Ni3AcBaAs3O (P4/nmm, No. 129) was studied in DFT-r2SCAN, where its cell volume equals 351.4 Å³ and its number of atoms in the cell equals 18.
orthorhombic RhHoO3 was studied in DFT-r2SCAN, where its cell volume V equals 225.4 Å³ and its number of atoms in the cell equals 20.
Within optB88-vdW, HfCuAgSe3 (Cmcm, No. 63) is found to have a conventional cell volume of 504.8 Å³, a number of formula units Z of 4 and a volume per atom of 21.03 Å³.
Ni3Mo (P6_3/mmc, No. 194) was studied in BEEF-vdW, where its cell volume V equals 96.69 Å³ and its number of formula units Z equals 2.
Mo2S3Te (Cm, No. 8) was studied in r²SCAN+D3(BJ), where its unit-cell volume equals 475.1 Å³ and its number of atoms in the cell equals 24.
Within DFT-r2SCAN, PtCoSi4 (P4/mmm, No. 123) is found to have a volume of the unit cell (6 atoms) of 84.51 Å³ and a volume per atom of 14.08 Å³.
Within rVV10, C15 Ru2La (Fd-3m, No. 227) is found to have a volume of the conventional unit cell (Z = 8) of 473.0 Å³.
MoSi3C4 (P3m1, No. 156) was studied in MACE-MPA-0 (machine-learned potential), where its volume of the conventional unit cell (8 atoms) equals 88.48 Å³.
AlTi2RhCu2 (I4/mmm, No. 139) was studied in DFT-r2SCAN, where its conventional cell volume (24 atoms) equals 334.5 Å³ and its volume per atom equals 13.94 Å³.
PtAu3Pd2Cu6 (I4mm) was studied in PET-OMat-S (machine-learned potential), where its unit-cell volume (24 atoms) equals 341.9 Å³.
CsAsSe2 (Cm) was studied in DFT-HSE06, where its unit cell volume equals 735.8 Å³, its number of atoms in the cell equals 16 and its volume per atom equals 45.99 Å³.
Sn2AgNi (P2_1/m, No. 11) was studied in PET-OMat-S (machine-learned potential) (remark: doubtful: it relaxed to a cell whose proportions differ from the given one's by over 8%), where its unit-cell volume (Z = 2) equals 157.2 Å³.
Within DFT-PBEsol, Pd2SbHg (Fm-3m, No. 225) is found to have a conventional cell volume of 291.7 Å³ and a number of formula units Z of 4.
WGeSi (Cmmm, No. 65) was studied in MACE-MPA-0 (machine-learned potential), where its conventional cell volume (Z = 4) equals 173.0 Å³ and its volume per atom equals 14.42 Å³.
Within DFT-PBEsol, Pt2Co3Al (P2/m, No. 10) is found to have a unit cell volume (6 atoms) of 74.86 Å³ and a volume per atom of 12.48 Å³.
Pd2ZrHf (Pmmm, No. 47) was studied in SCAN+rVV10, where its unit cell volume equals 71.89 Å³ and its number of formula units Z equals 1.